orthorhombic ZrCo₆Al₅ (Cmmm) by r2SCAN meta-GGA -> plasma energy 3.71 eV, RMS Fermi velocity 5.08 ×10⁵ m/s, λ × ρ_0 18.6 ×10⁻¹⁶ Ω m², minimum plasma frequency 2.18 eV, largest principal value of ω_p 4.43 eV, ρλ product along the best axis 13.0 ×10⁻¹⁶ Ω m²
tetragonal Sr₃Lu₂Fe₂Nb₂As₂N₆S (I4mm), (001) face by r2SCAN meta-GGA -> surface energy 0.5 J/m²